Computed values

We ran SevenNet-l3i5 (machine-learned potential) on rhombohedral HgZn3OTe3 (R3m, No. 160) and found that its lowest optical phonon at the zone centre (negative if imaginary) is -164.5 cm⁻¹.
We ran DFT-r2SCAN on LBO (LiB3O5) (Pna21) and found that its electron effective mass is 0.91 electron masses.
When tetragonal AgGa6 (P4/mmm, No. 123) is calculated with DFT-r2SCAN, the reflectance (450 nm) is 85 %, the reflectance (550 nm) is 84 %, the reflectance (633 nm) is 81 % and the reflectance (650 nm) is 80 %.
When γ-barium aluminum pentafluoride is calculated with DFT-r2SCAN, the elastic constant (C44) is 30.2 GPa, the elastic constant (C55) is 24.9 GPa, the elastic constant (C66) is 21.6 GPa, the elastic constant (C15) is 0.1 GPa, the elastic constant (C25) is -0.3 GPa and the elastic constant (C35) is 1.8 GPa.